Task: estimate the LDA result for Ru2FePd5 [I4/mmm] (remark: not the ground state).
Answer: magnetic moment per formula unit 3.43 μB

Q: What does r2SCAN+U give for monoclinic KAgMnO3 [P21/m, No. 11]?
A: The magnetic moment per formula unit is 0.00 μB.

Q: What does r2SCAN give for orthorhombic Li7B2 [Cmmm, No. 65]?
A: The magnetic moment per formula unit is 0.00 μB.

Task: estimate the r2SCAN+U result for NiPdF4 [P21].
Answer: magnetic moment per formula unit 0.00 μB